Computed values

KLi2As [Pmmn] | r2SCAN+rVV10 | net moment per formula unit: 0.00 μB
La4Al2O [I4/mmm] | r2SCAN+rVV10 | net moment per formula unit: 0.00 μB
Pd2Pt3Ag [P-3m1] | r2SCAN | net moment per formula unit: 1.41 μB
Cd2MnI6 [P-31m] | optB86b-vdW (remark: other calculations of this phase find no net moment) | net moment per formula unit: 5.00 μB
Rb2TlVI6 [R-3] | r2SCAN+U+rVV10 | net moment per formula unit: 0.00 μB
V2SSe3 [Pmm2] | rVV10 (remark: another spin order may be lower) | net moment per formula unit: 1.81 μB
MnFe [P4/mmm] | r2SCAN | net moment per formula unit: 2.5 μB
Gd3Ni6Al2 [Im-3m] | r2SCAN | net moment per formula unit: 22.45 μB
NbVSe6 [Pm] | r2SCAN+rVV10 | net moment per formula unit: 0.00 μB
Cr2Ni3O8 [Cmce] | PBE+U (remark: another spin order may be lower) | net moment per formula unit: 8.00 μB
Sr3La [P-6m2] | r2SCAN | net moment per formula unit: 0.99 μB
CoRh2 [P-3m1] | r2SCAN | net moment per formula unit: 0.00 μB
FeCoPtNi [Pmmm] | PBE | net moment per formula unit: 5.56 μB
BaAuSb [P63/mmc] | r2SCAN | net moment per formula unit: 0.00 μB
Na2Mg2IO6 [C2/m] | r2SCAN | net moment per formula unit: 1.00 μB
ZnCrF4 [P21/c] | r2SCAN+U (remark: the magnetic order is undecided) | net moment per formula unit: 4.00 μB
Cs3As [Fm-3m] | r2SCAN | net moment per formula unit: 0.00 μB
Ag3CrF7 [Cm] | r2SCAN+U | net moment per formula unit: 2.00 μB